DFT results

Task: estimate the r2SCAN result for Sr2Cu2In in Immm, #71.
Answer: cell volume per atom 25.5 Å³ per atom

Task: estimate the HSE06 result for Si3GeO8 in P2_12_12, #18.
Answer: D_calc 2.584 g/cm^3, ⟨d_NN⟩ 1.621 Å, lattice parameter a 7.093 Å, unit-cell parameter b 7.165 Å, cell parameter along the c axis 7.203 Å and average distance d_avg from Si to the 4 nearest atoms 1.612 Å

Q: What does r2SCAN give for SrMg2IrZn in P4/mmm, #123?
A: The formation enthalpy is -0.27 eV atom⁻¹.

Task: estimate the r²SCAN+U+rVV10 result for TiRuCl6 in P31m.
Answer: electron effective mass m* 3.50 m₀

Task: estimate the r2SCAN result for LaMg2TaN4 in Pmn21.
Answer: high-frequency relative permittivity 5.42, ionic contribution to the dielectric constant 7.37, index of refraction 2.33, birefringence 0.138, below-bandgap Fresnel reflectance 0.159 and electronic polarizability 17.1 Å³ per formula unit

Task: estimate the PET-OMat-S (machine-learned potential) result for TaVCrCo in I4/mmm, #139.
Answer: polycrystalline shear modulus in the Voigt-Reuss-Hill approximation 65.37 GPa, VRH Young's modulus 177.2 GPa, frequency of the highest optical mode at Γ in the computed cell 297.0 cm-1, energy relative to the composition-weighted average of Ta2CrCo and V2CrCo in their P4/mmm forms 34.56 meV/atom, isotropic Poisson ratio (VRH) 0.356 and isotropic aggregate V_P 5.250 km s⁻¹

Q: What does r2SCAN give for the Ta2NbC3(010) surface in Immm, #71?
A: The electron work function is 3.59 eV.

Task: estimate the r2SCAN result for Mg2Pd4BiSb in R-3m, #166.
Answer: L* 76, a* value 1, b* coordinate in CIELAB colour space -2 and CIELAB chroma 3

Q: What does HSE06 give for the N 1s core level of InAl2N3 in Cmc2_1, #36?
A: The BE relative to the VBM is 393.78 eV.

Q: What does r²SCAN+rVV10 give for C12H22Au2Cl6F4P2 in C2/m, #12?
A: The mean atoms-in-molecules (AIM) basin volume for Au is 31.4 Å³, the mean atoms-in-molecules (AIM) basin volume for C is 8.6 Å³, the mean atoms-in-molecules (AIM) basin volume for P is 11.2 Å³, the mean atoms-in-molecules (AIM) basin volume for H is 6.4 Å³, the mean atoms-in-molecules (AIM) basin volume for Cl is 31.3 Å³ and the mean atoms-in-molecules (AIM) basin volume for F is 14.5 Å³.

Task: estimate the r2SCAN result for the BaNiCo3O8(0001) surface in R-3m, #166 (outermost layer half a layer of Ba, subsurface 4 O).
Answer: electron work function 2.13 eV

Task: estimate the r²SCAN+rVV10 result for La6Sb3As2P in C2/m, #12.
Answer: dip position in the reflection spectrum 560 nm and dip reflectivity R_dip 31 %